First-principles data

* yttrium ruthenium rhodium silicide YRuRhSi$_2$ (space group I-4m2, #119): r²SCAN principal component of the electric field gradient at the rhodium site 2.89 ×10²¹ V/m², EFG asymmetry parameter η at the Rh site 0.00, principal component of the electric field gradient at the silicon site -1.44 ×10²¹ V/m², EFG asymmetry parameter η at the Si site 0.96
* Mg2FeCoGe2 (space group Ibam): r²SCAN n(Fe 3d) per atom summed over filled states 6.8, centroid of the occupied Fe 3d PDOS (E$_F$ = 0) -2.67 eV, n(Co 3d) per atom summed over filled states 7.9, centroid of the occupied Co 3d PDOS (E$_F$ = 0) -2.24 eV, n(Ge 4s) per atom summed over filled states 1.6, centroid of the occupied Ge 4s PDOS (E$_F$ = 0) -9.14 eV
* rokühnite (FeCl$_2$·2H$_2$O): r2SCAN+U+rVV10 mean combined spin moment of each Fe atom and the polarization it induces 4 μ_B
* Ca-Zn-Sn compound Ca$_4$ZnSn$_2$ (space group R-3m, #166), Sn-site Si (SiSn), 1 out of 8: r²SCAN theoretical HOMO-LUMO energy gap ΔE$_{HL}$ 0.000 eV